Calculated properties

| formula | space group | system | method | theoretical band-gap energy [eV] |
|---|---|---|---|---|
| ScTaO4 | I-4m2 | -2.25% uniaxial strain along [001], other dimensions held | DD-RSH-CAM | 5.1 |